Computed values

formula & symmetry & system & theory & electronic specific heat coefficient [mJ/(mol K²)] \\
\hline
trigonal strontium iron selenide SrFe$_{2}$Se$_{6}$ & #162 & external pressure of 0.5 GPa & PBEsol+DMFT & 54.000 \\
tetragonal BaLuCuAlO$_{5}$ & #99 & - & PBEsol+DMFT & 6.741 \\
tetragonal iron indium silicide Fe$_{2}$InSi & #123 & - & PBEsol+DMFT & 27.704 \\
W4TiC5 & P-6m2 & - & PBEsol+DMFT & 12.13 \\
cubic intermetallic VWMoRu & #216 & - & PBEsol+DMFT & 11.860 \\
tetragonal intermetallic TaNb$_{2}$ & #139 & - & PBEsol+DMFT & 10.293 \\
cubic intermetallic NbCo$_{2}$Ag & #225 & - & PBEsol+DMFT & 6.084 \\
monoclinic intermetallic CoPtAl$_{5}$ & #8 & - & PBEsol+DMFT & 7.273 \\
Mo2IrPt5 & Amm2 & - & PBEsol+DMFT & 16.120 \\
PtPd4Ni4 & I4/mmm & (110) surface, 11.3 Å film & PBEsol+DMFT & 114.30 \\
tetragonal niobium carbide Nb$_{3}$C$_{2}$ & #127 & - & PBEsol+DMFT & 5.755 \\
tetragonal intermetallic Ni$_{9}$ZnBi$_{2}$ & #123 & - & PBEsol+DMFT & 39.30 \\